With optB86b-vdW, we obtain for GeP (space group P-3m1) (remark: doubtful: it relaxed to a cell whose proportions differ from the given one's by over 8%) a unit cell volume of 81.23 Å³ and a number of atoms in the cell of 4. Calculations on selenium monosulfide (SeS) (space group C2, #5) with PBE+D3(BJ) (remark: doubtful) yield a unit cell volume of 286.6 Å³ and a number of formula units Z of 6. Calculations on Mg2ZnHgTe4 (space group Pmm2, #25) with DFT-PBEsol yield a unit cell volume of 257.9 Å³ and a number of formula units Z of 1. With rev-vdW-DF2, we obtain for iodargyrite (silver iodide) a unit cell volume of 140.1 Å³ and a number of atoms in the cell of 4. With r²SCAN+rVV10, we obtain for Cs2NaH (space group R-3m, #166) a unit cell volume (hexagonal axes) of 577.9 Å³ and a number of formula units Z of 3. Calculations on Rb2IrCl2Br4 (space group I4/mmm, #139) with DFT-r2SCAN yield a unit cell volume of 545.8 Å³ and a number of atoms in the cell of 18. Calculations on MgZn(NH2)2F2 (space group P21, #4) with DFT-HSE06 yield a unit cell volume of 243.0 Å³ and a number of atoms in the cell of 20. Calculations on Ti4MnAg3 (space group P4/mmm, #123) with DFT-r2SCAN yield a unit cell volume of 129.3 Å³ and a number of atoms in the cell of 8. With r²SCAN+D4, we obtain for GaAlBr4 (space group I-42m) a unit cell volume of 392.6 Å³ and a number of atoms in the cell of 12. Calculations on Au3Ag2In2Sn2 (space group Imm2) with SevenNet-0 (machine-learned potential) yield a unit cell volume of 431.5 Å³ and a number of atoms in the cell of 18. Calculations on nickel germanide (NiGe) (space group P213, #198) with DFT-HSE06 yield a unit cell volume of 101.6 Å³, a number of atoms in the cell of 8 and a volume per atom of 12.70 Å³. With SCAN+rVV10, we obtain for LiInSb (space group P-3m1, #164) a unit cell volume (Z = 2) of 163.0 Å³. With DFT-PBEsol, we obtain for fcc titanium a unit cell volume (4 atoms) of 66.62 Å³ and a volume per atom of 16.66 Å³. With PET-OMat-S (machine-learned potential), we obtain for tetragonal lead titanate (space group P4mm, #99) (remark: doubtful: it relaxed to a cell whose proportions differ from the given one's by over 8%) a unit cell volume (5 atoms) of 70.17 Å³. With r²SCAN+rVV10, we obtain for Na2PdBr6 (space group P-31m, #162) a unit cell volume (Z = 1) of 245.6 Å³. Calculations on MoAl5 (space group Amm2, #38) with DFT-r2SCAN yield a unit cell volume (12 atoms) of 184.9 Å³. Calculations on NdMoO4Br (space group P-1, #2) with DFT-r2SCAN yield a unit cell volume (28 atoms) of 532.8 Å³ and a volume per atom of 19.03 Å³. Calculations on Ta3W2Ru5 (space group P2/m) with MACE-MPA-0 (machine-learned potential) yield a unit cell volume (10 atoms) of 156.5 Å³. With r²SCAN+U+rVV10, we obtain for ferric chloride (FeCl3) (space group Imm2, #44) a unit cell volume (Z = 2) of 210.6 Å³ and a volume per atom of 26.33 Å³. With DFT-HSE06, we obtain for FeCu7 (space group Fm-3m, #225) (remark: not the ground state) a unit cell volume (32 atoms) of 391.3 Å³ and a volume per atom of 12.23 Å³. Calculations on MgIn8 (space group I4/mmm, #139) with DFT-HSE06 yield a unit cell volume (18 atoms) of 466.8 Å³. Calculations on Hf4Ti2PdSb (space group Pm, #6) with r²SCAN-L yield a unit cell volume (Z = 1) of 155.6 Å³. Calculations on Cu10Co4MnSn5S20 (space group I-4) with DFT-r2SCAN yield a unit cell volume (80 atoms) of 1567 Å³. With LDA+SOC, we obtain for Sc2InAlN4 (space group P3m1, #156) a unit cell volume (8 atoms) of 105.1 Å³.